r2SCAN+rVV10 gives TlCuSe$_{2}$ in I$\bar{4}$2d, no. 122 a magnetic moment of 0.00 μB per atom.